Simulation summary

YCoSn (space group Pnma) by r²SCAN+DMFT at 600 K with a fixed double counting -> magnetic ions' share of the states at the poorer edge of the gap by DMFT, taken as 0 if there is no gap or a wide band sets it 0.00 %, electronic heat capacity coefficient by DMFT 9.36 mJ/(mol K²)
Y2ZrN3 (space group I4/mmm) by r²SCAN, harmonic, at constant volume -> harmonic heat capacity at 298 K by r2SCAN 121.8 J/(mol K)
TaVSe3 (space group C2/m) by r²SCAN+rVV10 -> energy above hull 150 meV/atom, cohesive energy 5.15 eV/atom, states at Fermi level 0.17 per eV per atom, unenhanced Sommerfeld coefficient 1.95 mJ/(mol K²), density 7.41 g/cm³, formation energy with spin-orbit coupling -0.869 eV/atom
ScPd6Zn3 (space group P2_1/m) by r²SCAN -> energy above hull 45 meV/atom, cohesive energy 3.96 eV/atom, states at Fermi level 0.26 per eV per atom, unenhanced Sommerfeld coefficient 6.2 mJ/(mol K²), density 9.87 g/cm³
CaGa (space group Pnma) by r²SCAN -> energy above hull 1 meV/atom, cohesive energy 2.99 eV/atom, states at Fermi level 0.59 per eV per atom, unenhanced Sommerfeld coefficient 2.80 mJ/(mol K²), density 3.47 g/cm³
CuRhGeS4 (space group Imma) by r²SCAN -> vibrational entropy (50 K) 10.5 J/(mol K), vibrational entropy (100 K) 44.1 J/(mol K), vibrational entropy (200 K) 117.6 J/(mol K), vibrational entropy (298 K) 175.0 J/(mol K), vibrational entropy (600 K) 289.1 J/(mol K), vibrational entropy (1000 K) 375.9 J/(mol K)
A-site-ordered perovskite YMn3Al4O12 by r²SCAN+U -> isochoric heat capacity (50 K) 26 J/(mol K), isochoric heat capacity (100 K) 98 J/(mol K), isochoric heat capacity (200 K) 250 J/(mol K), isochoric heat capacity (298 K) 346 J/(mol K), isochoric heat capacity (600 K) 450 J/(mol K), isochoric heat capacity (1000 K) 480 J/(mol K)
Ti2C (space group P-3m1) by PBEsol+DMFT -> electronic heat capacity coefficient γ 4.941 mJ/(mol K²)